Q: What does HSE06 hybrid DFT give for monoclinic C21H17AsO [P21]?
A: The computed bandgap is 3.23 eV.

Task: estimate the r²SCAN+U+rVV10 result for rhombohedral Br8 Mn2 Rb3 [R-3m].
Answer: Mn–Br nearest-neighbor distance 2.45 Å and Rb–Br nearest-neighbor distance 3.28 Å

Task: estimate the r²SCAN+U result for monoclinic Li2 O8 P2 W1 [P21/c].
Answer: electric field gradient Vzz at Li -0.125 ×10²¹ V/m², η of the EFG at Li 0.72, modulus of the lithium nuclear quadrupole coupling e²Qq/h 0.121 MHz, highest Li NQR frequency 0.066 MHz, electric field gradient Vzz at W -26.2 ×10²¹ V/m² and η of the EFG at W 0.29

Task: estimate the PBEsol+DMFT result for monoclinic C2 Cu1 N2 Se2 [C2/m].
Answer: long-time d-shell moment in the paramagnet (maximum over sites) 0.050 μ_B, largest equal-time local magnetic moment of any d shell 0.419 μ_B and quasiparticle mass renormalisation 1.021

Task: estimate the r2SCAN meta-GGA result for orthorhombic Al5 Ir6 Sc1 [Immm].
Answer: incompressibility 237 GPa

Q: What does HSE06 hybrid DFT give for rhombohedral Ga4 Hg1 Sb4 Te1 [R3m]?
A: The computed minimum direct band gap is 0.57 eV, the computed band-gap energy (incl. SOC) is 0.30 eV and the computed lowest direct bandgap including spin-orbit interaction is 0.30 eV.

Task: estimate the r2SCAN meta-GGA result for FeAsTe [P21/c].
Answer: elastic modulus c11 249 GPa, elastic modulus c12 42.6 GPa, elastic modulus c13 55.2 GPa, elastic modulus c22 289 GPa, elastic modulus c23 44.0 GPa and elastic modulus c33 251 GPa

Q: What does r2SCAN meta-GGA give for orthorhombic Rh3 Sb4 Sr2 [Fmmm]?
A: The μ_0M_s is 0.038 T and the spin polarization P at the Fermi energy is 37 %.

Task: estimate the r²SCAN+rVV10 result for tetragonal Al1 K1 Te2 [I4/mcm] (at a temperature of 300 K).
Answer: median MFP of heat-carrying phonons 14 nm, median velocity of the phonons responsible for heat conduction 1.7 km/s and median lifetime of heat-carrying phonons 8.7 ps

Task: estimate the DFT (PBEsol) result for rhombohedral Ba2 F1 N1 [R-3m] (biaxially strained by +0.8% in the (0001) plane) (remark: without LO-TO splitting).
Answer: ω_max(Γ) 379 1/cm

Q: What does r2SCAN meta-GGA give for La2ZnAs4 [I-4m2]?
A: The Re εr at 633 nm wavelength is 5.7 and the imaginary permittivity ε″ at 633 nm is 7.4.

Task: estimate the r2SCAN meta-GGA result for tetragonal Al5 Cu1 Ir4 [P4/mmm].
Answer: Re εr at 633 nm wavelength -2.7 and imaginary permittivity ε″ at 633 nm 18

Task: estimate the r²SCAN+rVV10 result for monoclinic C4H8Cl2O2Sn [P21/c].
Answer: average Bader volume of Sn 14.8 Å3, average Bader volume of H 6.6 Å3, average Bader volume of C 9.9 Å3, average Bader volume of O 16.3 Å3 and average Bader volume of Cl 30.0 Å3

Q: What does r2SCAN meta-GGA give for tetragonal Cr2 Eu1 Na1 O8 [I-4m2]?
A: The elastic modulus c11 is 137 GPa, the elastic modulus c12 is 19.8 GPa, the elastic modulus c13 is 38.4 GPa, the elastic modulus c33 is 191 GPa, the elastic modulus c44 is 29.1 GPa and the elastic modulus c66 is 6.7 GPa.

Q: What does r2SCAN meta-GGA give for HfCoSi3 [Cmmm]?
A: The R at λ = 450 nm is 48 %, the R at λ = 550 nm is 49 %, the R at λ = 633 nm is 48 % and the R at λ = 650 nm is 48 %.

Q: What does r2SCAN meta-GGA give for tetragonal ordered Ba0.2Sr0.4Ca0.4F2 [I4/mmm] (at a temperature of 300 K)?
A: The 100 × F_cubic/F_harmonic at classical thermal displacements is 20, the Γ_4ph as a percentage of Γ_total for heat-carrying phonons is 10 and the off-diagonal contribution to lattice thermal conductivity in percent is 14.

Task: estimate the r²SCAN+rVV10 result for rhombohedral Br6 Na1 Pb2 Tl1 [R3].
Answer: computed bandgap 3.04 eV

Task: estimate the r2SCAN meta-GGA result for Bi2(SO4)3 [C2/c].
Answer: electron effective mass me* at 8° from a 0.74 m_0, electron effective mass along b 1.1 m_0 and electron effective mass me* at 8° from the (001) normal 3.1 m_0

Q: What does r2SCAN meta-GGA give for BaZrTeO6 [P-31c]?
A: The elastic modulus c11 is 197 GPa, the elastic modulus c12 is 104 GPa, the elastic modulus c13 is 49.8 GPa, the elastic modulus c33 is 91.6 GPa, the elastic modulus c44 is 33.7 GPa and the elastic modulus c15 is 14.6 GPa.

Q: What does r²SCAN+rVV10 give for an orthorhombic Cr3C(001)/tetragonal Nb5Si3(100) junction?
A: The work of separation W_sep is 4.87 J/m², the shortest interatomic distance across the interface is 2.40 Å and the work function difference (Cr3C minus Nb5Si3) is 0.465 eV.

Task: estimate the r²SCAN + SOC result for tetragonal Ba2 N2 Zn1 [I4/mmm] (remark: The undoped crystal's own electrons and holes change the coefficient by 10 μV/K or more up to 10¹⁸ per cm³ at 600 K and up to 10¹⁹ at 900 K, and the second set's often at heavier doping and lower temperature too. Those values, of which some even have their sign reversed, hang on the gap, and on giving electrons and holes the same relaxation time. r2SCAN usually makes a gap too narrow. HSE06 gives these bands a gap of 1.21 eV).
Answer: intrinsic electrical conductivity divided by the relaxation time at 600 K 0.014 ×10¹⁸ per Ω m s and intrinsic electrical conductivity divided by the relaxation time at 900 K 0.25 ×10¹⁸ per Ω m s

Task: estimate the r²SCAN+rVV10 result for monoclinic Ag2 Cl8 Na1 Th1 [P2/m].
Answer: ΔE_hull 73 meV per atom, E_coh 3.66 eV/atom, crystallographic density Dx 3.95 g cm⁻³ and formation enthalpy with spin-orbit coupling -1.629 eV/atom

Q: What does r2SCAN meta-GGA give for monoclinic O9 Si2 Sr3 Zr1 [P21/c]?
A: The ΔE_hull is 0.0 meV per atom, the E_coh is 6.44 eV/atom and the crystallographic density Dx is 4.27 g cm⁻³.

Task: estimate the r²SCAN+U result for trigonal Ba1 F6 Fe1 Li1 [P312].
Answer: volume per atom 14.8 A^3/atom

Task: estimate the HSE06 hybrid DFT result for hexagonal B2 Dy1 Fe3 [P6/mmm].
Answer: net spin moment 1.90 Bohr magnetons per atom

Q: What does r²SCAN+rVV10 shifted to the HSE06 gap give for monoclinic C10H11N3O3 [Cc]?
A: The index of refraction at 4° to the a-axis for a wavelength of 589 nm is 1.68, the refractive index approximately perpendicular to (001) at a wavelength of 589 nm is 1.96 and the refractive index along the b axis at 589 nm is 2.26.

Q: What does PBEsol+DMFT at 600 K with a fixed double counting, paramagnetic give for trigonal Al6 Li1 Mn1 Rh4 [P-3m1] (double counting: fixed, bands: pbesol, kelvin: 600)?
A: The charge gap of the paramagnetic DMFT solution is 0.0 eV, the largest dynamically screened local magnetic moment along a single axis in the paramagnetic phase (DMFT) is 2.66 μ_B and the largest equal-time local moment along one axis in DMFT is 2.99 μ_B.

Q: What does r²SCAN with HSE06 band edges give for Li on Mg's site in karrooite (MgTi2O5) [Cmcm] (remark: further charges may be stable)?
A: The zero-phonon line for electron capture in charge state 0 is 3.52 eV, the reorganisation energy λ for electron capture by a centre of charge 0 is 1.56 eV, the mean phonon energy Eph for capture of an electron by the 0 charge state is 62 meV, the lower-bound Huang-Rhys factor for capture of an electron by the defect with charge 0 is 25.2, the classical barrier for electron capture by multiphonon emission at a center of charge 0 is 0.62 eV and the photoluminescence peak energy for radiative recombination of a conduction-band electron with the defect in charge state 0 is 1.96 eV.

Task: estimate the WC result for cubic Ag1 Pd1 Sc1 Zn1 [F-43m].
Answer: formation energy -0.52 eV/atom

Task: estimate the r2SCAN meta-GGA result for Ti2Cr [Cmcm].
Answer: density of states at the Fermi level 0.72 per eV per atom

Task: estimate the r²SCAN+U result for K2MnCl2F2 [I4/mmm].
Answer: electron DOS mass mde 0.48 m_0, NC (300 K) 8.4e+18 cm⁻³, energy offset of the next same-spin conduction band 0.37 eV, effective mass of holes 6.2 m_0, hole DOS mass mdh 5.4 m_0 and effective DOS Nv (T = 300 K) 3.2e+20 cm⁻³

Task: estimate the HSE06 hybrid DFT result for Li2AgHgF6 [P1].
Answer: largest magnitude of the magnetisation integrated over one Ag-centred atomic sphere 0.62 μ_B